Within r2SCAN, K3GeO3NH2 (P-1, no. 2) is found to have a magnitude of the N quadrupole coupling constant of 2.99 MHz and a highest zero-field quadrupole resonance frequency of the N nuclei of 2.57 MHz.

The (100) facet of yttrium iron aluminum carbide YFe2Al2C (P4/mmm, no. 123) (spin-restricted) was studied in PBEsol, where its surface energy γ equals 2.0 J/m^2.

Si on In's site in In2Si2O7 (C2/m) was studied in r2SCAN with HSE06 band edges (remark: further charges may be stable), where its unpaired-spin count for q = +1 equals 0.00 and its unpaired-spin count for q = 0 equals 1.

Within r2SCAN+U+rVV10, VN3H9F3 (P2_1/c, no. 14) is found to have an electron DOS effective mass of 19 m_e, an effective density of states in the conduction band at 300 K of 2e+21 cm⁻³, an energy difference from the first conduction band to the next with the same spin of 0.00 eV, a separation between the spin-up and spin-down conduction band minima of 1.22 eV, a hole effective mass mh* of 9.5 m_e and a valence-band density-of-states effective mass of 8.1 m_e.